Calculated properties

monoclinic Sr2Bi2O2Se3 [C2/m] / GGA-PBEsol / unit cell volume: 431.1 Å³ / number of atoms in the cell: 18